Calculated properties

1. Sr2Ir3AgSn4 (No. 115): r2SCAN meta-GGA cell volume V 229.8 Å³, number of atoms in the cell 10
2. DyAl (Pm-3m): BEEF-vdW unit cell volume 48.20 Å³, number of atoms in the cell 2